At the r²SCAN level, LaPt2Au3 (Imm2) shows a single-crystal elastic constant C44 of 63.4 GPa, a single-crystal elastic constant C55 of 60.8 GPa and a single-crystal elastic constant C66 of 35.5 GPa.